DFT results

[r²SCAN] SrMo2O6 [P4/m]: unit cell volume = 581.4 Å³, number of atoms in the cell = 45, volume per atom = 12.92 Å³
[PBEsol] Ca4Au4As3P [Cm]: unit cell volume = 512.5 Å³, number of formula units Z = 2, volume per atom = 21.35 Å³